Task: estimate the r2SCAN result for GdPu₂H₈ (Immm, #71).
Answer: unit-cell volume (Z = 2) 223.5 Å³

Q: What does r2SCAN give for CoPtNi₅ (R3m, #160)?
A: The conventional cell volume (hexagonal axes, Z = 3) is 242.5 Å³.

Q: What does r2SCAN+rVV10 give for Ti₂SnO₅ (P2₁/c, #14)?
A: The cell volume V is 390.4 Å³, the number of atoms in the cell is 32 and the volume per atom is 12.20 Å³.

Q: What does PET-OMat-S (machine-learned potential) give for zinc-blende ZnS (F-43m)?
A: The unit-cell volume is 161.6 Å³ and the number of atoms in the cell is 8.

Q: What does PBE give for GaAlSb2 (Pmn21)?
A: The volume of the unit cell (8 atoms) is 240.5 Å³.

Task: estimate the r2SCAN+SOC result for Fr₂LuAgI₂Br₄ (I4/mmm, #139).
Answer: unit cell volume 764.6 Å³ and number of formula units Z 2

Q: What does r2SCAN give for BaMg₂O₃ (Immm, #71)?
A: The unit-cell volume is 158.8 Å³ and the number of atoms in the cell is 12.

Q: What does r2SCAN give for CeRe₄Al₂ (Cmmm, #65)?
A: The cell volume V is 256.2 Å³ and the number of formula units Z is 2.